DFT results

* La14YZr in P4/mmm: DFT (r2SCAN) shear modulus 11.1 GPa, Young modulus 29.0 GPa, ν 0.31, crystallographic density Dx 6.19 g/cm³, inverse volume compressibility 25.2 GPa, universal anisotropic index 1.4